Calculated properties

Calculations on R-3 CrBr3(0001) on P63/mmc MoS2(0001) with r2SCAN+rVV10 with HSE06 band edges yield a barrier height for holes going from CrBr3 to MoS2 of -1.77 eV and a barrier height for electrons going from MoS2 to CrBr3 of -0.219 eV.

Calculations on CuInS2 (110)/ZnSe (110) with HSE06 yield a barrier height for holes going from CuInS2 to ZnSe of 0.42 eV.

Calculations on ZrSiO4 (110)/MnF2 (101) with r2SCAN+rVV10 with HSE06 band edges yield a barrier height for holes going from ZrSiO4 to MnF2 of -0.807 eV and a barrier height for electrons going from MnF2 to ZrSiO4 of 0.865 eV.

With r2SCAN+rVV10 with HSE06 band edges, we obtain for F-43m GaP(100) on Cmce Bi2TeO6(010) a barrier height for holes going from GaP to Bi2TeO6 of 2.29 eV and a barrier height for electrons going from Bi2TeO6 to GaP of 1.53 eV.

Calculations on P213 OsSi(110) on Pbam PbZrO3(100) with r2SCAN+rVV10 with HSE06 band edges yield a barrier height for holes going from OsSi to PbZrO3 of 1.47 eV and a barrier height for electrons going from PbZrO3 to OsSi of -1.27 eV.

Calculations on Cs2Se3 (110)/GaAs (111)B, fit 2 with r2SCAN+rVV10 with HSE06 band edges yield a barrier height for holes going from Cs2Se3 to GaAs of -0.688 eV and a barrier height for electrons going from GaAs to Cs2Se3 of -0.356 eV.

Calculations on Pnnm In4Te3(010) on Fm-3m PbSe(100) with r2SCAN+rVV10 with HSE06 band edges yield a barrier height for holes going from In4Te3 to PbSe of 0.242 eV.

Calculations on CdZnTe2 (112) [zincblende (110)]/CdSnAs2 (110), fit 2 with r2SCAN+rVV10 with HSE06 band edges (remark: not checked against measurements) yield a barrier height for holes going from CdZnTe2 to CdSnAs2 of -0.19 eV and a barrier height for electrons going from CdSnAs2 to CdZnTe2 of 1.14 eV.

Calculations on P-43n Ag3PO4(100) on I-42d MgGeP2(001) with r2SCAN+rVV10 with HSE06 band edges yield a barrier height for holes going from Ag3PO4 to MgGeP2 of -0.210 eV and a barrier height for electrons going from MgGeP2 to Ag3PO4 of -0.526 eV.

Calculations on Cm ScAl3N4(010) [wurtzite (11-20)] on R-3m Ba3V2O8(0001) with r2SCAN+rVV10 with HSE06 band edges yield a barrier height for holes going from ScAl3N4 to Ba3V2O8 of 1.63 eV and a barrier height for electrons going from Ba3V2O8 to ScAl3N4 of 1.33 eV.

Calculations on Ba3Nb2O8 (0001)/ThO2 (111) with r2SCAN+rVV10 with HSE06 band edges yield a barrier height for holes going from Ba3Nb2O8 to ThO2 of -0.646 eV and a barrier height for electrons going from ThO2 to Ba3Nb2O8 of -0.487 eV.

Calculations on BiCuS2 (100)/SrF2 (111) with r2SCAN+rVV10 with HSE06 band edges yield a barrier height for holes going from BiCuS2 to SrF2 of 4.97 eV and a barrier height for electrons going from SrF2 to BiCuS2 of -2.89 eV.

Calculations on Ia-3 Lu2O3(110) on F-43m InP(110) with r2SCAN+rVV10 with HSE06 band edges yield a barrier height for holes going from Lu2O3 to InP of -1.89 eV and a barrier height for electrons going from InP to Lu2O3 of 2.44 eV.

With r2SCAN+rVV10 with HSE06 band edges, we obtain for InNbO4 (010)/Ta2O5 (110), fit 3 a barrier height for holes going from InNbO4 to Ta2O5 of -0.334 eV and a barrier height for electrons going from Ta2O5 to InNbO4 of -0.152 eV.

With r2SCAN+rVV10 with HSE06 band edges, we obtain for AlN (10-10)/CaZn2P2 (10-11) a barrier height for holes going from AlN to CaZn2P2 of -2.28 eV and a barrier height for electrons going from CaZn2P2 to AlN of 1.87 eV.

Calculations on I-42d CuAlS2(101) on I4/mmm Ba4As2O(101) with r2SCAN+rVV10 with HSE06 band edges yield a barrier height for holes going from CuAlS2 to Ba4As2O of -1.88 eV and a barrier height for electrons going from Ba4As2O to CuAlS2 of 0.13 eV.

Calculations on LiO (0001)/RhF3 (01-12) with r2SCAN+rVV10 with HSE06 band edges yield a barrier height for holes going from LiO to RhF3 of 0.85 eV and a barrier height for electrons going from RhF3 to LiO of 2.01 eV.

Calculations on cubic CdSe (110)/InGaAs2 (100) [zincblende (110)] with r2SCAN+rVV10 with HSE06 band edges (remark: not checked against measurements) yield a barrier height for holes going from CdSe to InGaAs2 of -0.95 eV and a barrier height for electrons going from InGaAs2 to CdSe of -0.12 eV.

Calculations on SrS (100)/Ba3MgNb2O9 (01-11) with r2SCAN+rVV10 with HSE06 band edges yield a barrier height for holes going from SrS to Ba3MgNb2O9 of 2.39 eV and a barrier height for electrons going from Ba3MgNb2O9 to SrS of 1.55 eV.

With r2SCAN+rVV10 with HSE06 band edges, we obtain for Gd3NbO7 (111)/SiS2 (110) (remark: 4f levels left out) a barrier height for holes going from Gd3NbO7 to SiS2 of 0.26 eV and a barrier height for electrons going from SiS2 to Gd3NbO7 of 0.65 eV.

Calculations on AgInTe2 (001)/tetragonal BaTiO3 (100) with r2SCAN+rVV10 with HSE06 band edges yield a barrier height for holes going from AgInTe2 to BaTiO3 of 0.778 eV and a barrier height for electrons going from BaTiO3 to AgInTe2 of -1.71 eV.

Calculations on TbAsO4 (100)/CuAlS2 (101) with r2SCAN+rVV10 with HSE06 band edges (remark: 4f levels left out) yield a barrier height for holes going from TbAsO4 to CuAlS2 of -3.77 eV and a barrier height for electrons going from CuAlS2 to TbAsO4 of -0.905 eV.

Calculations on Pnma SrSnO3(010) on Fm-3m PbS(100) with r2SCAN+rVV10 with HSE06 band edges yield a barrier height for holes going from SrSnO3 to PbS of -2.78 eV.

Calculations on Ge (110)/AlAs (110) with r2SCAN+rVV10 with HSE06 band edges yield a barrier height for holes going from Ge to AlAs of 1.30 eV and a barrier height for electrons going from AlAs to Ge of -0.01 eV. Measurements on the interface of Ge with AlAs find a valence band offset of 0.93 eV (Ge's edge is the higher, 300 K) and a conduction band offset of 0.55 eV (AlAs's edge is the higher, 300 K).

With r2SCAN+rVV10 with HSE06 band edges, we obtain for P63/mmc WS2(0001) on P42/nmc HfO2(101) a barrier height for holes going from WS2 to HfO2 of 2.89 eV and a barrier height for electrons going from HfO2 to WS2 of -1.91 eV.

With r2SCAN+rVV10 with HSE06 band edges, we obtain for P-3m1 Ge2As2Te5(0001) on R-3m Sb2Te3(0001) a barrier height for holes going from Ge2As2Te5 to Sb2Te3 of -0.0897 eV and a barrier height for electrons going from Sb2Te3 to Ge2As2Te5 of 0.150 eV.

With r2SCAN+rVV10 with HSE06 band edges, we obtain for Fm-3m ZrO2(111) on Immm Sr2PdO3(001) a barrier height for holes going from ZrO2 to Sr2PdO3 of -1.84 eV and a barrier height for electrons going from Sr2PdO3 to ZrO2 of 1.13 eV.

Calculations on GaSe (0001) [P63/mmc]/IrF3 (0001) with r2SCAN+rVV10 with HSE06 band edges yield a barrier height for holes going from GaSe to IrF3 of 0.02 eV and a barrier height for electrons going from IrF3 to GaSe of -1.42 eV.

Calculations on Nd2O3 (0001)/YOF (01-12), fit 2 with r2SCAN+rVV10 with HSE06 band edges (remark: 4f levels left out) yield a barrier height for holes going from Nd2O3 to YOF of 0.0625 eV and a barrier height for electrons going from YOF to Nd2O3 of -1.32 eV.

With r2SCAN+rVV10 with HSE06 band edges, we obtain for HfO2 (001) [Pbca]/Bi4Si3O12 (100) a barrier height for holes going from HfO2 to Bi4Si3O12 of -1.00 eV.

With r2SCAN+rVV10 with HSE06 band edges, we obtain for CaCl2 (100)/BaTe2 (112) a barrier height for holes going from CaCl2 to BaTe2 of -3.62 eV and a barrier height for electrons going from BaTe2 to CaCl2 of 2.35 eV.

With r2SCAN+rVV10 with HSE06 band edges, we obtain for BeSe (100)/Cu2ZnSnS4 (100), fit 2 a barrier height for holes going from BeSe to Cu2ZnSnS4 of -0.616 eV and a barrier height for electrons going from Cu2ZnSnS4 to BeSe of 1.39 eV.